First-principles data

derived from the RPA on the volume (on r2SCAN's orbitals) gives BiInO₃ (Pna2₁) a density (RPA) of 8.80 g/cc.
derived from the RPA on the volume (on r2SCAN's orbitals) predicts that Th₃IrH₄O₄ (P4/mmm) has a density (RPA) of 11.07 g/cc.